HSE06 with spin–orbit coupling predicts that holes in Ba3CaSe4 in Cmmm has a Seebeck coefficient at 600 K (doping 1e+18 per cm³) of 622 μV/K, a Seebeck coefficient at 600 K (doping 1e+19 per cm³) of 425 μV/K, a Seebeck coefficient at 600 K (doping 1e+20 per cm³) of 237 μV/K and a Seebeck coefficient at 600 K (doping 1e+21 per cm³) of 102 μV/K.

HSE06 with spin–orbit coupling gives electrons in C4H7ClN2Na2O4S in Imma a Seebeck coefficient at 600 K (doping 1e+18 per cm³) of -678 μV/K, a Seebeck coefficient at 600 K (doping 1e+19 per cm³) of -480 μV/K, a Seebeck coefficient at 600 K (doping 1e+20 per cm³) of -282 μV/K and a Seebeck coefficient at 600 K (doping 1e+21 per cm³) of -91 μV/K.

HSE06 with spin–orbit coupling predicts that holes in Y3ScO6 in Ia-3 (remark: The holes are so heavy that they may hop rather than move in bands, which the calculation assumes) has a Seebeck coefficient at 600 K (doping 1e+18 per cm³) of 806 μV/K, a Seebeck coefficient at 600 K (doping 1e+19 per cm³) of 608 μV/K, a Seebeck coefficient at 600 K (doping 1e+20 per cm³) of 409 μV/K and a Seebeck coefficient at 600 K (doping 1e+21 per cm³) of 210 μV/K.

HSE06 with spin–orbit coupling gives electrons in K2PdS2 in Immm a Seebeck coefficient at 600 K (doping 1e+18 per cm³) of -694 μV/K, a Seebeck coefficient at 600 K (doping 1e+19 per cm³) of -496 μV/K, a Seebeck coefficient at 600 K (doping 1e+20 per cm³) of -298 μV/K and a Seebeck coefficient at 600 K (doping 1e+21 per cm³) of -108 μV/K.